Crystal, Symmetry, Theory, Result
orthorhombic intermetallic IrPt5, "Cmmm, No. 65", DFT (r2SCAN), unit cell volume (12 atoms) 181.3 Å³
4H-germanium, -, RPBE, unit cell volume (8 atoms) 196.1 Å³; volume per atom 24.52 Å³
ScNi5, Cmmm, DFT (r2SCAN), unit-cell volume 141.7 Å³; number of atoms in the cell 12
rhombohedral nickel manganese oxide Ni4MnO5, "R-3m, No. 166", r2SCAN+U, "unit cell volume (hexagonal axes, 30 atoms) 284.1 Å³"
3R-tungsten diselenide, -, DFT-LDA, cell volume V (hexagonal axes) 176.0 Å³; number of atoms in the cell 9
LiGa4GeSb3, P-43m, r2SCAN+D4, unit cell volume (9 atoms) 221.9 Å³
Ca3Ga2Si3, Cmcm, DFT (r2SCAN), cell volume 706.6 Å³; number of atoms in the cell 32; volume per atom 22.08 Å³
Sr2AuGe3, Fmmm, DFT (r2SCAN), unit-cell volume 1202 Å³; number of formula units Z 8; volume per atom 25.04 Å³
rhombohedral sodium tantalum niobium oxide Na2TaNbO6, "R3m, No. 160", DFT (PBEsol), unit cell volume (hexagonal axes) 369.6 Å³; number of atoms in the cell 30
hexagonal Na2Se (sodium selenide), "P6_3/mmc, No. 194", MACE-MPA-0 (machine-learned potential), unit cell volume (6 atoms) 140.8 Å³
cubic yttrium protactinium hydride YPaH6, "Pm-3, No. 200", DFT (r2SCAN), unit cell volume 71.68 Å³; number of formula units Z 1
MgV2Mo2S8, Imm2, DFT (r2SCAN), conventional cell volume 486.5 Å³; number of formula units Z 2
hexagonal BN (boron nitride), "P6_3/mmc, No. 194", r2SCAN+rVV10, unit-cell volume 37.88 Å³; number of atoms in the cell 4; volume per atom 9.470 Å³
monoclinic copper vanadium iodide Cu2VI5, "Cm, No. 8", DFT (r2SCAN), volume of the conventional unit cell 502.1 Å³; number of formula units Z 2
cubic intermetallic HfTiFeIr, "F-43m, No. 216", MACE-MPA-0 (machine-learned potential), unit cell volume (16 atoms) 248.2 Å³
trigonal NaAgBaFeV2O8, "P3m1, No. 156", PET-OMat-S (machine-learned potential), cell volume V (Z = 1) 201.3 Å³
triclinic In2SbTe5, "P1, No. 1", r2SCAN+rVV10, unit cell volume (80 atoms) 2832 Å³
orthorhombic SiTe2 (silicon ditelluride), "Pna2_1, No. 33", DFT (r2SCAN), cell volume V 410.5 Å³; number of atoms in the cell 12
hexagonal hafnium nitride Hf3N, "P6_322, No. 182", DFT (r2SCAN), cell volume (Z = 2) 138.0 Å³; volume per atom 17.25 Å³
tetragonal intermetallic Ti3Ru, "P4/mmm, No. 123", PET-OMat-S (machine-learned potential), unit cell volume (4 atoms) 63.50 Å³
rhombohedral intermetallic Ti3Mo3Co7, "R3m, No. 160", PET-OMAD-S (machine-learned potential), "volume of the unit cell (hexagonal axes, 39 atoms) 478.4 Å³; volume per atom 12.27 Å³"
C16 Zr2Ni, -, CHGNet 0.3.0 (machine-learned potential), unit cell volume 223.7 Å³; number of atoms in the cell 12
monoclinic cesium copper magnesium bromide Cs2Cu2MgBr6, "C2/m, No. 12", r2SCAN+rVV10, unit cell volume 660.7 Å³; number of atoms in the cell 22
cubic cesium silver gallium fluoride Cs2AgGaF6, "Fm-3m, No. 225", DFT (r2SCAN), conventional cell volume 679.9 Å³; number of atoms in the cell 40
CaTiSb2, R-3m, DFT (r2SCAN), cell volume V (hexagonal axes) 316.9 Å³; number of atoms in the cell 12
tetragonal strontium telluride SrTe3, "P-42_1m, No. 113", PET-OMat-S (machine-learned potential), volume of the conventional unit cell (8 atoms) 266.2 Å³
tetragonal intermetallic YPd5Ga2, "I4/mmm, No. 139", DFT (r2SCAN), volume of the unit cell 253.4 Å³; number of atoms in the cell 16
rhombohedral radium gallium bromide RaGa2Br6, "R3, No. 146", rVV10, "conventional cell volume (hexagonal axes, 27 atoms) 972.3 Å³"
MgW3N6, R3m, DFT (r2SCAN), unit-cell volume (hexagonal axes) 287.4 Å³; number of atoms in the cell 30
Ti2NiSi2, P4/mbm, HSE12+SOC, unit cell volume (10 atoms) 135.2 Å³
rhombohedral ScAlO3 (scandium aluminate), "R-3c, No. 167", MACE-MPA-0 (machine-learned potential), "volume of the unit cell (hexagonal axes, Z = 6) 289.4 Å³"
tetragonal intermetallic Hf4Ru5In, "P4/mmm, No. 123", DFT (r2SCAN), unit-cell volume 167.7 Å³; number of atoms in the cell 10